First-principles data

the lead titanium oxide PbTiO₃ [#99] was studied in DFT-PBEsol, where its unit cell volume equals 62.62 Å³ and its number of atoms in the cell equals 5. ZrPtSe4 [P2/m] was studied in rev-vdW-DF2, where its volume of the unit cell equals 138.5 Å³ and its number of atoms in the cell equals 6.